hexagonal intermetallic YbRhSn(0001) slab in P$\bar{6}$2m, #189, Rh$_2$Sn$_3$ termination above Yb$_3$Rh and, on the other side, Yb$_3$Rh termination above Rh$_2$Sn$_3$ / r2SCAN / surface energy γ̄ (mean of top and bottom surfaces) 1.38 J/m2 / azimuthally averaged mean surface stress (tensile > 0) 0.4 N/m
NdNi4Si(001) in No. 65, Ni2Si termination above NdNi2 and, on the other side, NdNi2 termination above Ni2Si / r2SCAN / surface energy γ̄ (mean of top and bottom surfaces) 2.03 J/m2 / azimuthally averaged mean surface stress (tensile > 0) 2.2 N/m